Calculated properties

compound & symmetry & theory & result \\
\hline
CeNiP & P63/mmc & r2SCAN & imaginary part of the interband dielectric function at 3 eV 9.3; imaginary part of the interband dielectric function at 5 eV 8.8 \\
InSn2S3 & Immm & r2SCAN & imaginary part of the interband dielectric function at 0.5 eV 1.4; imaginary part of the interband dielectric function at 0.75 eV 6.1; imaginary part of the interband dielectric function at 1 eV 34; imaginary part of the interband dielectric function at 1.25 eV 13; imaginary part of the interband dielectric function at 1.5 eV 12; imaginary part of the interband dielectric function at 2 eV 17 \\
Ca$_3$Y$_5$S$_8$ & R$\bar{3}$m & r2SCAN & imaginary part of the interband dielectric function at 0.5 eV 30; imaginary part of the interband dielectric function at 0.75 eV 15; imaginary part of the interband dielectric function at 1 eV 6.5; imaginary part of the interband dielectric function at 1.25 eV 2.7; imaginary part of the interband dielectric function at 1.5 eV 1.4; imaginary part of the interband dielectric function at 2 eV 1.0 \\
CaNi$_2$Sb$_2$ & P4/nmm & r2SCAN & imaginary part of the interband dielectric function at 3 eV 8.7; imaginary part of the interband dielectric function at 5 eV 6.9 \\
Ca$_5$Au$_4$Ge & P4/mmm & r2SCAN & imaginary part of the interband dielectric function at 3 eV 5.8; imaginary part of the interband dielectric function at 5 eV 4.9 \\
TmSb & Fm$\bar{3}$m & r2SCAN+rVV10 & imaginary part of the interband dielectric function at 0.5 eV 4.8; imaginary part of the interband dielectric function at 0.75 eV 0.72; imaginary part of the interband dielectric function at 1 eV 4.8; imaginary part of the interband dielectric function at 1.25 eV 15; imaginary part of the interband dielectric function at 1.5 eV 14; imaginary part of the interband dielectric function at 2 eV 12 \\
OsO$_2$ & P4$_2$/mnm & r2SCAN & imaginary part of the interband dielectric function at 3 eV 0.21; imaginary part of the interband dielectric function at 5 eV 6.1 \\
CaMg3Bi3 & R-3 & r2SCAN+rVV10 & imaginary part of the interband dielectric function at 0.5 eV 14; imaginary part of the interband dielectric function at 0.75 eV 11; imaginary part of the interband dielectric function at 1 eV 8.8; imaginary part of the interband dielectric function at 1.25 eV 6.5; imaginary part of the interband dielectric function at 1.5 eV 3.9; imaginary part of the interband dielectric function at 2 eV 1.0 \\